First-principles data

Crystal; Space group; System; Method; Remark; Result
Mg5CdS6; C2/m; Cd vacancy; HSE06; -; "transition level (2+/2−) above Ev 0.61 eV; transition level (2+/2−) below Ec 2.46 eV"
sapphire (alumina); -; complex of a magnesium dopant on an aluminum site and a chlorine dopant on an oxygen site; HSE06; "Cl_O–Mg_Al(-2) has rearranged away from the named sites; the host may rearrange around Cl_O–Mg_Al(-2); at or just beyond a band edge in HSE06"; "transition level (0/2−) above Ev 8.22 eV; transition level (0/2−) below Ec -0.12 eV"
amorphous Zr₁₈.₁₈Al₁₈.₁₈O₆₃.₆₄; -; holes trapped by the film itself, mean across sites; HSE06; "this method failed its lab check; a learned potential made the glass"; "double donor level (2+/+) above Ev 1.41 eV; double donor level (2+/+) below Ec 3.86 eV; donor level (+/0) above Ev 0.92 eV; donor level (+/0) below Ec 4.35 eV; transition level (2+/0) above Ev 1.17 eV; transition level (2+/0) below Ec 4.11 eV"
huntite-type YAB; -; silicon dopant on an aluminum site; HSE06; -; "donor level (+/0) above Ev 6.30 eV; donor level (+/0) below Ec 1.07 eV; acceptor level (0/−) above Ev 6.60 eV; acceptor level (0/−) below Ec 0.77 eV"
aluminum selenide; Cc; hydrogen interstitial defect; r2SCAN with HSE06 band edges; -; "transition level (+/−) above Ev 1.37 eV; transition level (+/−) below Ec 1.52 eV"
delafossite copper scandium oxide; R3̄m; vacancy on the scandium sublattice; HSE06; -; "triple acceptor level (2−/3−) above Ev 0.75 eV; triple acceptor level (2−/3−) below Ec 2.85 eV"
Ba₈In₈O₁₉; Cm; vacancy on the indium sublattice, 2a position with (x, y, z) = (0.75, 0, 0.33); r2SCAN with HSE06 band edges; further charges may be stable; "acceptor level (0/−) above Ev 0.94 eV; acceptor level (0/−) below Ec 1.57 eV; double acceptor level (−/2−) above Ev 1.68 eV; double acceptor level (−/2−) below Ec 0.83 eV; triple acceptor level (2−/3−) above Ev 2.05 eV; triple acceptor level (2−/3−) below Ec 0.46 eV"
Ti₂Ni₂GaSb; I4̄2d; tellurium dopant on an antimony site; r2SCAN with HSE06 band edges; further charges may be stable; "donor level (+/0) above Ev 0.70 eV; donor level (+/0) below Ec 0.02 eV"
Y₃CuGeS₇; P6₃; vacancy on the yttrium sublattice; HSE06; -; "triple donor level (3+/2+) above Ev 0.10 eV; triple donor level (3+/2+) below Ec 2.76 eV; double donor level (2+/+) above Ev 0.17 eV; double donor level (2+/+) below Ec 2.69 eV; transition level (+/2−) above Ev 0.73 eV; transition level (+/2−) below Ec 2.13 eV"
samarium iodate; P2₁/c; sulfur dopant on an oxygen site, on the 4e position, fractional coordinates 0.36, 0.66, 0.05; r2SCAN with HSE06 band edges; "further charges may be stable; 4f levels left out"; "donor level (+/0) above Ev 2.31 eV; donor level (+/0) below Ec 2.69 eV"
Na₅Pr₄Si₄O₁₆F; I4̄; vacancy on the fluorine sublattice; r2SCAN with HSE06 band edges; 4f levels left out; "donor level (+/0) above Ev 4.89 eV; donor level (+/0) below Ec 1.35 eV; acceptor level (0/−) above Ev 5.68 eV; acceptor level (0/−) below Ec 0.56 eV"
Ca₃Ge₂P₄; P2₁/c; oxygen dopant on a phosphorus site, on the 4e position, fractional coordinates 0.0, 0.56, 0.75; HSE06; -; "transition level (+/−) above Ev 0.91 eV; transition level (+/−) below Ec 0.47 eV"
La₃InO₆; Cmc2₁; lanthanum on the indium site; r2SCAN with HSE06 band edges; further charges may be stable; "donor level (+/0) above Ev 0.90 eV; donor level (+/0) below Ec 3.38 eV; transition level (0/2−) above Ev 3.67 eV"
Cs₄Mg₃H₁₀; Cmce; potassium dopant on a cesium site, 8f site, fractional coordinates 0, 0.05, 0.36; HSE06; -; "transition level (2+/0) above Ev 1.28 eV; transition level (2+/0) below Ec 2.99 eV"
Zn5TeSe4; I-4m2; Te on Zn's site, site 4e at 0 0 0.19; r2SCAN with HSE06 band edges; further charges may be stable; "double donor level (2+/+) above Ev 0.35 eV; double donor level (2+/+) below Ec 1.72 eV; donor level (+/0) above Ev 0.69 eV; donor level (+/0) below Ec 1.38 eV; transition level (0/2−) above Ev 1.80 eV; transition level (0/2−) below Ec 0.26 eV"
zinc phosphorus trisulfide; C2/m; hydrogen interstitial defect; DD-RSH-CAM; -; "transition level (+/−) above Ev 2.06 eV; transition level (+/−) below Ec 1.65 eV"